Calculated properties

At the GGA-PBEsol level, Hg₂Mg₅S₄Se₃ (R3m) shows a unit cell volume (hexagonal axes) of 1045 Å³, a number of formula units Z of 3 and a volume per atom of 24.88 Å³.
At the r²SCAN level, Hf2CB (I41/amd) shows a unit cell volume (16 atoms) of 211.1 Å³ and a volume per atom of 13.19 Å³.
According to r²SCAN, Cs₂Sn₂Te₅S (P1) has a conventional cell volume of 422.9 Å³ and a number of formula units Z of 1.
At the GGA-PBE level, rock-salt PbTe (Fm-3m) shows a unit-cell volume of 282.3 Å³ and a number of atoms in the cell of 8.
According to GGA-PBE, rock salt indium monophosphide (Fm3̄m) has a unit-cell volume of 170.0 Å³, a number of formula units Z of 4 and a volume per atom of 21.24 Å³.
According to r²SCAN, intermetallic VNiPt₂ (Pmmn) has a volume of the conventional unit cell (Z = 2) of 107.1 Å³ and a volume per atom of 13.39 Å³.
According to optPBE-vdW, SnGe₂Si₂ (Imm2) has a cell volume V (20 atoms) of 496.7 Å³.
According to GGA-PBEsol, CsCl (P63/mmc) has a unit cell volume (Z = 2) of 200.9 Å³.